r²SCAN run on monoclinic Pa2N3F (space group C2/m) finished: minimum protactinium–nitrogen bond distance d_min = 2.21 Å, minimum protactinium–fluorine bond distance d_min = 2.46 Å
r²SCAN+SOC run on MgSc2HfN4 (space group P2/m), electrons (remark: The undoped crystal's own electrons and holes change the coefficient by 10 μV/K or more up to 10¹⁸ per cm³ at 300 K, up to 10¹⁹ at 600 K and up to 10²⁰ at 900 K, and the second set's often at heavier doping and lower temperature too. Those values hang on the gap, and on giving electrons and holes the same relaxation time. r2SCAN usually makes a gap too narrow. HSE06 gives these bands a gap of 0.72 eV) finished: highest power factor normalised by the relaxation time at 300 K = 4.6 ×10¹⁰ W/(m K² s), highest power factor normalised by the relaxation time at 600 K = 14 ×10¹⁰ W/(m K² s), highest power factor normalised by the relaxation time at 900 K = 27 ×10¹⁰ W/(m K² s)
r²SCAN run on rhombohedral Hf2Mn3Al (space group R-3m) (remark: metallic, and in good metals electrons carry most of the heat) finished: B/G ratio = 1.09, longitudinal elastic wave velocity (v_l) = 4.80 km s⁻¹, transverse elastic wave velocity v_t = 3.08 km s⁻¹, average elastic wave velocity v_m = 3.39 km s⁻¹, Debye temperature T_D = 398 K, minimum phonon thermal conductivity = 0.95 W/mK
r²SCAN run on monoclinic CsTaN2O8 (space group C2/m) finished: mean distance between the nitrogen site and the 4 closest atoms = 1.384 Å
r²SCAN+U run on tetragonal MnInTaO6 (space group P42nm) finished: m_n* parallel to the (001) plane = 1.2 m_0, electron mass parallel to the c-axis = 4.8 m_0
r²SCAN run on cubic Nb3Ru (space group Fm-3m) finished: CIE L* = 84, CIELAB a* (+ red, − green) = 1, CIE b* = 1, metric chroma C*_ab = 2
r²SCAN run on monoclinic Au2CuIn2 (space group C2/m) (remark: doubtful: it relaxed to a cell whose proportions differ from the given one's by over 8%) finished: formation energy = -0.01 eV per atom
r²SCAN run on LaRu2GeN (space group Cmcm) finished: formation energy = -0.71 eV per atom
r²SCAN+rVV10 with HSE06 band edges run on film of BaTe3(001) on GaAs(100) finished: VBM of BaTe3 relative to GaAs = -0.486 eV, CBM of BaTe3 relative to GaAs = -0.409 eV
r²SCAN, at 300 K with vibrations run on tetragonal ZrNbN (space group P4/nmm) finished: equilibrium volume at 300 K (r2SCAN + phonons) = 14.56 A^3/atom
r²SCAN run on tetragonal LaMgFeAl2 (space group P4/mmm) finished: DOS at the Fermi level = 0.31 per eV per atom
r²SCAN+U+rVV10 shifted to the HSE06 gap run on CaPbVCl6 (space group P-31c) finished: direct optical absorption onset E_onset at 1 μm⁻¹ = 3.68 eV, theoretical absorption onset energy minus bandgap = 0.07 eV, direct optical absorption onset E_onset at 10 μm⁻¹ = 4.05 eV, direct contribution to the absorption coefficient at 589 nm = 0.00 per μm, ideal solar conversion efficiency of a 0.5 micron thick PV cell without phonon-assisted absorption = 0.6 %
PBEsol+D3(BJ) run on AgAlS2 (space group P-4m2), on the lattice of AgAlSe2 finished: theoretical lowest direct band-gap energy E_dir = 0.988 eV; vs expt.: unstrained AgAlS2 (chalcopyrite, I-42d): band gap 3.13 eV
r²SCAN+rVV10 with HSE06 band edges run on triclinic SrSbS2F (space group P-1), antisite S on the F sublattice, on the 2i (0.0, 0.25, 1.0) site (remark: further charges may be stable) finished: PL FWHM (300 K, hole capture, initial charge -1) = 0.37 eV
r²SCAN+rVV10 run on BaHCl(001)/Si(100) interface finished: minimum interfacial distance = 2.38 Å, interface dipole Δ = -0.856 eV
HSE run on LiGa3I4 (space group I4/mmm) finished: theoretical band gap = 1.65 eV